Calculated properties

We ran Boltzmann equation in PET-OMat (on a structure that the potential relaxed and DFT didn't) on dolomite-type barium titanium borate (temperature: 300) and found that its Boltzmann-transport lattice thermal conductivity κ_l along the poorest-conducting direction at 300 K from a machine-learned force field is 1.50 W m⁻¹ K⁻¹, its κ_L,avg (300 K, isotopically pure, BTE, MLIP) is 2.40 W m⁻¹ K⁻¹ and its average fractional linewidth Γ/ω at T = 300 K from the phonon BTE with an ML potential is 4.6 %.